Simulation summary

- Nb$_{3}$CN$_{2}$ in P6$_{3}$/mcm, metal: Mg, role: anode: r²SCAN mean voltage with Mg down to 0.05 V 0.19 V, capacity for Mg down to 0.05 V 148 mAh/g, change of volume with Mg down to 0.05 V 34 %